YTl$_{2}$BiSe$_{3}$S (space group Pm, monoclinic) / DFT-PBEsol / unit cell volume 221.9 Å³ / number of atoms in the cell 8 / volume per atom 27.74 Å³
Li$_{4}$Si$_{2}$SeS$_{5}$ (space group P1, triclinic) / DFT-PBEsol / unit-cell volume 236.8 Å³ / number of atoms in the cell 12
InB$_{4}$PSb$_{4}$ (space group I-4, tetragonal) / BEEF-vdW / cell volume V (Z = 2) 391.4 Å³
Ni$_{2}$SbAs (space group Pbcm, orthorhombic) / DFT-r2SCAN / cell volume 249.8 Å³ / number of formula units Z 4
Sc$_{2}$BC$_{2}$ (space group I4/mmm, tetragonal) / DFT-PBEsol / cell volume (Z = 2) 115.6 Å³
Sr$_{3}$Rh$_{4}$Zn$_{2}$ (space group C2/m, monoclinic) / DFT-PBEsol / unit cell volume (Z = 2) 391.1 Å³
Nb2FeNiSn2 (space group I-42d) / PET-OMat-S (machine-learned potential) / conventional cell volume (Z = 4) 430.5 Å³
Pt$_{2}$HgSe$_{3}$ (space group P-3m1, trigonal) / DFT-PBEsol / cell volume 248.5 Å³ / number of formula units Z 2 / volume per atom 20.71 Å³
RhAu$_{3}$Cu$_{4}$ (space group I4/mmm, tetragonal) / DFT-r2SCAN / unit-cell volume (16 atoms) 224.3 Å³
δ′-dititanium nitride (space group I4$_{1}$/amd, tetragonal) / SOGGA11 / volume of the conventional unit cell 154.8 Å³ / number of formula units Z 4
CuMn$_{3}$F$_{8}$ (space group P1, triclinic) / r2SCAN+U / cell volume V (12 atoms) 139.0 Å³ / volume per atom 11.58 Å³
K$_{3}$NaCu$_{2}$P$_{2}$ (space group Pm, monoclinic) / DFT-r2SCAN / volume of the conventional unit cell 197.0 Å³ / number of formula units Z 1 / volume per atom 24.63 Å³
molybdenum tribromide (MoBr$_{3}$) (space group P6$_{3}$/mcm, hexagonal) / r2SCAN+rVV10 / unit-cell volume 229.9 Å³ / number of atoms in the cell 8 / volume per atom 28.74 Å³
Sr$_{2}$Cu$_{3}$O$_{2}$Se$_{2}$ (space group I4/mmm, tetragonal) / DFT-r2SCAN / cell volume V (18 atoms) 299.9 Å³
Heusler Ru2TiSn (space group Fm-3m) / DFT-r2SCAN / cell volume V (Z = 4) 244.3 Å³
Na$_{2}$LiRhH$_{4}$ (space group I4/mmm, tetragonal) / PBE0 / unit cell volume (16 atoms) 173.8 Å³
MgYPt4 (space group F-43m) / PET-OMat-S (machine-learned potential) / unit-cell volume 436.2 Å³ / number of formula units Z 4 / volume per atom 18.17 Å³
Au$_{4}$Si (space group I-42m, tetragonal) / PET-OMat-S (machine-learned potential) / unit-cell volume (10 atoms) 184.8 Å³
AuBe (space group Pm-3m, cubic) / DFT (LDA) / volume of the conventional unit cell (Z = 1) 24.58 Å³
CO2 (space group P42/mnm) / PET-MAD-S 1.6 (machine-learned potential) / unit cell volume (6 atoms) 60.97 Å³
cuprite cuprous oxide / LDA+U / volume of the conventional unit cell 73.96 Å³ / number of formula units Z 2
IrRu (space group C2/m, monoclinic) / PET-OMAD-S (machine-learned potential) / conventional cell volume 109.2 Å³ / number of formula units Z 4 / volume per atom 13.66 Å³
LiGaNb2O4 (space group P63/mmc) / DFT-HSE06 / volume of the unit cell (16 atoms) 171.5 Å³
IrPdGe$_{4}$ (space group P4/mmm, tetragonal) / DFT-PBEsol / cell volume (Z = 1) 104.3 Å³
La2PbTe (space group P4/mmm) / r2SCAN+rVV10 / unit cell volume (Z = 1) 139.8 Å³
RbBaF$_{3}$ (space group R3c, rhombohedral) / DFT-r2SCAN / unit cell volume (hexagonal axes) 704.4 Å³ / number of formula units Z 6
MgYAg2 (space group P4/mmm) / SG4 / unit cell volume (4 atoms) 82.22 Å³
hexagonal vanadium diboride / DFT-PBEsol / cell volume (3 atoms) 22.99 Å³
PbGe5C2 (space group P3m1) / rev-vdW-DF2 / volume of the unit cell 302.5 Å³ / number of formula units Z 2
Sr2Mn2O5 (space group Pbam) / DFT-r2SCAN / volume of the conventional unit cell 224.3 Å³ / number of formula units Z 2
LaY (space group Pmmn, orthorhombic) / DFT-r2SCAN / unit-cell volume 143.2 Å³ / number of formula units Z 2
MnCo2PdN (space group P4mm) / DFT-r2SCAN / unit cell volume (5 atoms) 57.55 Å³